Computed values

r2SCAN predicts that tetragonal AuCu5Pd2 (space group I4/mmm, #139) has a ⟨V_Bader⟩(Pd) of 15.7 Å^3, a ⟨V_Bader⟩(Cu) of 11.4 Å^3 and a ⟨V_Bader⟩(Au) of 17.2 Å^3. r2SCAN predicts that Y3GeSe2 (space group P-3m1) has a ⟨V_Bader⟩(Y) of 16.2 Å^3, a ⟨V_Bader⟩(Ge) of 34.1 Å^3 and a ⟨V_Bader⟩(Se) of 33.0 Å^3. r2SCAN predicts that monoclinic Ga5Rh2 (space group C2/c, #15) has a ⟨V_Bader⟩(Rh) of 18.7 Å^3 and a ⟨V_Bader⟩(Ga) of 14.7 Å^3. r2SCAN gives monoclinic Ga3RuZr3 (space group C2/m, #12) a ⟨V_Bader⟩(Zr) of 16.1 Å^3, a ⟨V_Bader⟩(Ru) of 20.9 Å^3 and a ⟨V_Bader⟩(Ga) of 20.0 Å^3.